Calculated properties

GGA-PBEsol gives O3-NaRhO2 in #166 (biaxial ε∥ = -1.5%, (0001) plane) an out-of-plane strain normal to (0001) of 1.428 %.
GGA-PBE predicts that K2SrFeH6 in Fm-3m has a formation energy from the elements of -0.18 eV atom⁻¹.
HSE gives K3IrCl6 in #14 a calculated direct gap Eg^dir of 3.71 eV.
r2SCAN+rVV10 predicts that Ti2N2BrF in #11 has a density of 3.95 g/cc and a cohesive energy Ec of 5.71 eV atom⁻¹.
GGA-PBEsol gives Li5Sr in #191 a density of 1.29 g/cc and a DOS(EF) of 0.65 per eV per atom.
revPBE predicts that fluorite-type PtGa2 in Fm-3m has a calculated band gap Eg of 0.00 eV. Experimentally, it has a band gap of 0 eV (CaF2 type, a metal, no gap).
GGA-PBEsol predicts that Pd2In3 in #164 (wavelength: 633, thickness: 10) has a b* color value (+ yellow, − blue) of 2, a CIELAB chroma C*ab of 2, a flat-surface absorptance averaged over the solar spectrum of 39 %, a visible light transmission (VLT) at 10 nm film thickness of 23 %, a width of the spectral range with hyperbolic behavior of 0.00 eV and a 633 nm reflectivity contrast between light polarizations of 3 points.
HSE gives Ca4Bi2Te in #122 a calculated band gap Eg of 1.71 eV.
HSE predicts that TlTaF6 in #148 has a calculated band gap Eg of 5.97 eV.
r2SCAN+rVV10 gives Ti2AuN MAX phase a magnetization M of 0.00 μB per atom.
PET-MAD-S 1.6 (machine-learned potential) gives a neutral B vacancy in MoB4 in Immm (25-atom cell, B-rich) an E_f of 2.26 eV.
r2SCAN+rVV10 gives NaCrTiS4 in #6 a magnetization M of 0.00 μB per atom.
r²SCAN gives YMgSn in #139 a bulk modulus B0 of 62 GPa.
r²SCAN predicts that LiFeCr4S8 in #216 has a density of 3.51 g/cc and a cohesive energy Ec of 4.18 eV atom⁻¹.
r2SCAN+rVV10 gives Zn2GeSiAs4 in P2221 a density of 5.07 g/cc, an E_compound − E_competing phases of 1 meV/atom and a cohesive energy Ec of 3.30 eV atom⁻¹.
r²SCAN predicts that CaZn4Ga2Ge2 in P4/mmm has a magnetization M of 0.00 μB per atom.
r²SCAN predicts that YMgZn in P-62m has a density of 4.37 g/cc, an E_compound − E_competing phases of -35 meV/atom, a cohesive energy Ec of 2.75 eV atom⁻¹ and a DOS(EF) of 0.71 per eV per atom.
GGA-PBEsol predicts that B3N2As in #119 has a bulk modulus B0 of 256 GPa.
HSE06@PBE predicts that wurtzite GaAs in P63mc (+2% biaxial strain in the (10-10) plane) has a calculated band gap Eg of 0.83 eV. In the lab, unstrained GaAs (phase not stated) shows a band gap of 1.43 eV (near room temperature).
r²SCAN predicts that a (110)-oriented surface of B2 TiNi (non-spin-polarized) has an E_surf of 1.78 J/m².
r²SCAN predicts that Li2TeCl6 in #162 has a V/N of 22.6 Å³/atom.
HSE predicts that ordered PbMg0.5Cd0.5O3 in #146 has a calculated band gap Eg of 1.75 eV.
MACE-MPA-0+D3(BJ) (machine-learned potential) gives ordered InSe0.5S0.5 in #164 a bulk modulus B0 of 33 GPa.
r2SCAN+rVV10 predicts that KLiN in I4/mmm (no spin) has a density of 2.42 g/cc and a cohesive energy Ec of 2.38 eV atom⁻¹.
r2SCAN+rVV10 gives Hg2TeS in P3221 a density of 8.38 g/cc, an E_compound − E_competing phases of 32 meV/atom and a cohesive energy Ec of 1.94 eV atom⁻¹.
r2SCAN+rVV10 gives PbSn2S3 in #139 a lowest zone-centre optical mode frequency of -77 1/cm and an ω_max(Γ) without LO-TO splitting of 195 1/cm.
GGA-PBEsol predicts that HfO2 in #137 has a relative permittivity εr (electronic contribution, averaged over directions) of 5.133, a long-wavelength refractive index n∞ averaged over polarisation directions of 2.266 and a Δn (ne − no) of -0.105. In the lab, HfO2 (phase not stated) shows an electronic permittivity of 4 (from refractive index squared) and a refractive index of 2.08 (at 480 nm).
rVV10 predicts that a freestanding sheet of WSeTe in #164 (3-layer slab) has an energy of cleavage of 0.48 J/m².
GGA-PBE gives Hf2CuBr in #129 a density of 9.64 g/cc, an E_compound − E_competing phases of 218 meV/atom, a cohesive energy Ec of 4.77 eV atom⁻¹ and a DOS(EF) of 0.90 per eV per atom.
r2SCAN+rVV10 gives CuTh2Te6 in P21/m a V/N of 31.2 Å³/atom.
HSE predicts that ZnSnO3 in #160 has a magnetization M of 0.00 μB per atom.
GGA-PBEsol gives zinc-blende InP in F-43m (-2.25% uniaxial strain along [001]) an electron band mass of 0.05 m_e. Experimentally, unstrained InP (F-43m) has an electron mass of 0.077 m_e (at Γ).